DFT results

According to r²SCAN, cubic Nb₁₃In₃ (Fm3̄) has a shear modulus of 63 GPa and a Young's modulus of 168 GPa.
At the r2SCAN+rVV10 level, monoclinic C₄H₄BrKN₂O₃ (P2₁/c) shows a shear modulus of 8.1 GPa, a Young's modulus of 21.4 GPa, a Poisson ratio of 0.33, a density of 2.22 g/cm³, a hydrostatic bulk modulus of 19.0 GPa and a universal anisotropy index of 1.2.